First-principles data

According to EAM (force field), FePt2Ni [#123] has a unit cell volume of 50.90 Å³ and a number of atoms in the cell of 4. At the revPBE level, CuO [P42/mmc] shows a unit cell volume of 46.65 Å³ and a number of formula units Z of 2. According to r2SCAN, ScHfAl [#194] has a unit cell volume of 121.9 Å³, a number of formula units Z of 2 and a volume per atom of 20.32 Å³. At the PBEsol level, Hf4TaNb3Re4 [#10] shows a unit cell volume of 216.2 Å³, a number of formula units Z of 1 and a volume per atom of 18.01 Å³. At the r2SCAN level, Sr2AuAl7 [#99] shows a unit cell volume of 216.7 Å³ and a number of atoms in the cell of 10. According to LDA, Li2MgCdSb2 [P-4m2] has a unit cell volume of 140.6 Å³, a number of formula units Z of 1 and a volume per atom of 23.43 Å³. According to PBEsol, Co4HfZrGe4 [#65] has a unit cell volume of 283.5 Å³, a number of formula units Z of 2 and a volume per atom of 14.18 Å³. According to PBEsol, Fe2CoPd [#47] has a unit cell volume (4 atoms) of 48.28 Å³.